TaWTiRu [F-43m] by MACE-MPA-0 (machine-learned potential) -> lowest zone-centre optic mode frequency (negative when imaginary) 129.2 cm⁻¹